Computed values

We ran r2SCAN+U on crednerite CuMnO2 (for T = 600 K) and found that its lattice thermal conductivity is 9.8 W/(m K), its isotopically pure lattice thermal conductivity is 9.9 W/(m K), its lattice thermal conductivity in 100 nm grains is 6.5 W/(m K), its lattice thermal diffusivity is 3.0 mm²/s, its isochoric heat capacity is 3.33 MJ/(m³ K) and its heat capacity weighted anharmonic linewidth percent of frequency is 4.9. We ran r2SCAN+rVV10 on the CuInS2(110) (I-42d)/AlInP2(112) (P-4m2) [zincblende (110)] interface, coincidence cell 2 and found that its work of separation is 1.61 J/m², its shortest distance across is 2.25 Å and its interface dipole is 0.08 eV. When OSeZn2 in #122 is calculated with r2SCAN shifted to the HSE06 gap, the calculated onset above band gap is 0.09 eV, the onset of direct absorption at 10 per μm is 3.23 eV, the direct absorption at 589 nm is 1.9 per μm and the efficiency of an ideal solar cell 0.5 μm thick by direct absorption is 22.6 %. We ran HSE06 on the (010) face of Ba3Ga4O9 in #2 (O termination above 2 Ga, from the bulk band edges) and found that its surface ionization energy is 6.79 eV. When NiO4V in #12 is calculated with HSE06, the calculated band gap is 1.13 eV. When Ir5Mo3 in #38 is calculated with r²SCAN, the energy of formation is -0.35 eV/atom. When NWZr in #157 is calculated with r2SCAN+rVV10, the density of states within about 0.2 eV of the Fermi level is 0.299 states/eV per atom. We ran HSE06 with r2SCAN's spin-orbit shift on a MoTeSe/HfSSe van der Waals heterostructure and found that its calculated lower sheet's gap is 1.41 eV and its calculated upper sheet's gap is 1.59 eV.